r2SCAN+rVV10 predicts that As2 Bi1 I3 Sr6 [C2/m, no. 12] has a field gradient Vzz (Bi) of 12.4 ×10²¹ V/m², a field gradient's asymmetry (Bi) of 0.01, a quadrupole coupling size (Bi) of 127 MHz, a highest NQR line (Bi) of 21.1 MHz, a field gradient Vzz (As) of 3.77 ×10²¹ V/m² and a field gradient's asymmetry (As) of 0.01.
r2SCAN gives Al7 Li1 [P4/mmm, no. 123] a London penetration depth without defects in r2SCAN, with any correction for spin-orbit coupling of 25 nm, a coherence length without defects in r2SCAN, with any correction for spin-orbit coupling of 1672 nm, a product of λ and the phonons' mean square energy in r2SCAN, with any correction for spin-orbit coupling of 382 meV² and a logarithmic mean energy of the phonons that couple of 26.7 meV.